Calculated properties

crystal & space group & method & linear thermal expansion coefficient α$_{a}$ at 300 K [ppm/K] & thermal expansion coefficient along the b axis at 300 K [ppm/K] & coefficient of thermal expansion (CTE) in the c direction at 300 K [ppm/K] \\
\hline
Mn3Al9Si & P63/mmc & r²SCAN & 11.1 & 11.1 & 13.7 \\
PbZrO$_{3}$ (lead(II) zirconate) & Pbam & r²SCAN & 2.1 & 0.4 & 16.6 \\